## monoclinic La-Rh-Sn compound La₂RhSn₃ in Cm, No. 8
r²SCAN results
optical absorption per unit volume of a small spherical particle in water between 400 and 700 nm: 15 μm²/μm³
optical absorption per unit volume of a small spherical particle in water between 700 and 1350 nm: 4.9 μm²/μm³